r²SCAN gives Mo3Os on ZnO(10-10) a γ_int of 1.75 J/m^2.
r²SCAN predicts that germanium(001) with a zirconium overlayer has a γ_int of -2.04 J/m^2.
r²SCAN gives 6H-SiC(000-1) with a ScPt3 overlayer a γ_int of 1.31 J/m^2.
r²SCAN gives aluminum phosphide (001) with a ScSn2 overlayer a γ_int of 0.31 J/m^2.
r²SCAN predicts that gallium nitride (0001) with a samarium overlayer has a γ_int of -2.09 J/m^2.
r²SCAN predicts that AlGaN2(000-1) with a PdCu3 overlayer has a γ_int of 1.79 J/m^2.
r²SCAN gives 3C-SiC(001) with a dititanium nitride overlayer a γ_int of 2.14 J/m^2.
r²SCAN predicts that N-terminated diamond(110) with an YRh2 overlayer has a γ_int of 5.90 J/m^2.
r²SCAN predicts that 3C-SiC(110) with a TaSn2 overlayer has a γ_int of 2.44 J/m^2.
r²SCAN gives ZrGa2 on AlGaN2(10-10) a γ_int of 1.34 J/m^2.
r²SCAN predicts that diamond(110) with a titanium monoantimonide overlayer has a γ_int of 3.11 J/m^2.
r²SCAN predicts that α-Ga2O3(11-20) with a ZrIr2 overlayer has a γ_int of 0.55 J/m^2.
r²SCAN predicts that InGaAs2(110) with a NbPt2 overlayer has a γ_int of 0.96 J/m^2.
r²SCAN gives indium arsenide (110) with a trimolybdenum silicide overlayer a γ_int of 1.72 J/m^2.
r²SCAN gives Ga2AsSb(001) with a CaGe overlayer a γ_int of -0.19 J/m^2.
r²SCAN predicts that InGaAs2(001) with a rhodium silicide overlayer has a γ_int of 1.29 J/m^2.
r²SCAN predicts that Ga2AsP(001) with a HfRu overlayer has a γ_int of 1.19 J/m^2.
r²SCAN gives ZrZn on 6H-SiC(000-1) a γ_int of 1.60 J/m^2.
r²SCAN gives In2AsP(110) with a nickel monosilicide overlayer a γ_int of 1.17 J/m^2.
r²SCAN predicts that SiGe(110) with a palladium monogermanide overlayer has a γ_int of 0.96 J/m^2.
r²SCAN predicts that N-terminated diamond(001) with a Ta2Ni overlayer has a γ_int of 2.44 J/m^2.
r²SCAN predicts that YSn3 on GaN(10-10) has a γ_int of 0.40 J/m^2.
r²SCAN gives TiNi on Si(111) a γ_int of -0.37 J/m^2.
r²SCAN predicts that gallium nitride (000-1) with a scandium monosilicide overlayer has a γ_int of -0.51 J/m^2.